Simulation summary

## BeCd3Te4 (space group P3m1)
r2SCAN+D3(BJ)-ATM results
remark: without LO-TO splitting
highest Γ-point phonon frequency: 457 1/cm

## BiSrO3 (space group R3)
DFT-r2SCAN results
remark: without LO-TO splitting
highest Γ-point phonon frequency: 576 1/cm

## Ba4H4At3I (space group I4mm)
optB88-vdW results
remark: without LO-TO splitting
highest Γ-point phonon frequency: 837 1/cm

## weberite-type TaLa3O7
DFT-r2SCAN results
remark: has imaginary modes; without LO-TO splitting
highest Γ-point phonon frequency: 843 1/cm

## Be2NaK3F8 (space group P-3m1)
DFT-r2SCAN results
remark: has imaginary modes; without LO-TO splitting
highest Γ-point phonon frequency: 940 1/cm

## K3GdF6 (space group P21/c)
optB86b-vdW results
remark: without LO-TO splitting
highest Γ-point phonon frequency: 451 1/cm

## AlIrHfCa (space group F-43m)
DFT-PBEsol results
remark: without LO-TO splitting
highest Γ-point phonon frequency: 309 1/cm

## KYIn2I5Cl (space group P1)
PET-MAD-S 1.6 (machine-learned potential) results
remark: without LO-TO splitting
highest Γ-point phonon frequency: 250 1/cm

## Mg2HgSeTe2 (space group Cm), on the lattice of Cd2HgSeTe2
DFT-r2SCAN results
remark: without LO-TO splitting
highest Γ-point phonon frequency: 261 1/cm

## inverse Heusler SnRuMn2, -1.5% (111) biaxial strain
DFT-HSE06 results
remark: without LO-TO splitting
highest Γ-point phonon frequency: 253 1/cm

## MgHg3S2Se2 (space group Fmm2)
PET-OMat-S (machine-learned potential) results
remark: without LO-TO splitting
highest Γ-point phonon frequency: 314 1/cm

## AgScSe2 (space group P-3m1)
DFT-r2SCAN results
remark: without LO-TO splitting
highest Γ-point phonon frequency: 268 1/cm

## BeCu2GeTe4 (space group I-4)
r2SCAN+rVV10 results
remark: without LO-TO splitting
highest Γ-point phonon frequency: 446 1/cm

## Co3NiRu4 (space group Im-3m), on the lattice of Co3NiMn4
DFT-r2SCAN results
remark: without LO-TO splitting
highest Γ-point phonon frequency: 320 1/cm

## AcHS (space group P63/mmc)
DFT-r2SCAN results
remark: without LO-TO splitting
highest Γ-point phonon frequency: 1059 1/cm

## Dy3NiAlS7 (space group P63)
DFT-r2SCAN results
remark: without LO-TO splitting
highest Γ-point phonon frequency: 488 1/cm

## AgBa2 (space group I4/mmm)
MACE-MPA-0 (machine-learned potential) results
remark: without LO-TO splitting
highest Γ-point phonon frequency: 76 1/cm

## NbCuK2Se4 (space group Fddd)
r2SCAN+rVV10 results
remark: without LO-TO splitting
highest Γ-point phonon frequency: 329 1/cm

## Fe5SiB2 (space group I4/mcm)
DFT-r2SCAN results
remark: without LO-TO splitting
highest Γ-point phonon frequency: 627 1/cm

## MnBaSe3 (space group C2/c)
r2SCAN+rVV10 results
remark: has imaginary modes; without LO-TO splitting
highest Γ-point phonon frequency: 274 1/cm

## C3F4 (space group Pbcn)
r2SCAN+rVV10 results
remark: without LO-TO splitting
highest Γ-point phonon frequency: 1997 1/cm

## C8H11FeO5 (space group P21/m)
r2SCAN+rVV10 results
remark: without LO-TO splitting
highest Γ-point phonon frequency: 3776 1/cm

## ZnY2Sb (space group Amm2)
DFT-PBEsol results
remark: without LO-TO splitting
highest Γ-point phonon frequency: 185 1/cm

## AuTi2 (space group I4/mmm)
EAM (force field) results
remark: doubtful: it relaxed to a cell whose proportions differ from the given one's by over 8%; without LO-TO splitting
highest Γ-point phonon frequency: 232 1/cm